{"compound": "YbNiGeF", "space_group": "P4/nmm", "method": "PBEsol, harmonic, at constant volume", "harmonic Cv(298 K) from PBEsol [J/(mol K)]": 92.8}
{"compound": "PtSi39", "space_group": "I-4", "system": "element: Pt", "method": "PET-MAD, harmonic, on a structure that the potential relaxed and DFT didn't", "ω_upper/ω_lower of the lowest phonon gap (MLIP, 1 if none)": 1, "zero-point energy from a machine-learned potential [meV per atom]": 59.5, "vibrational contribution to the entropy at T = 298 K (ML potential) [J/(mol K)]": 800, "Pt phonon band center (MLIP) [cm⁻¹]": 112, "MLIP-predicted mean force constant ⟨k⟩ of Pt atoms [N/m]": 237, "√⟨u²⟩ per Cartesian direction for Pt at T = 0 K (machine-learned force field) [Å]": 0.0328}